First-principles data

LiCm2IrO6 (P21/c) was studied in r2SCAN, where its mean Li Bader volume equals 2.9 Å^3, its average Bader volume of Cm equals 16.1 Å^3, its mean Ir Bader volume equals 11.0 Å^3 and its mean O Bader volume equals 12.1 Å^3.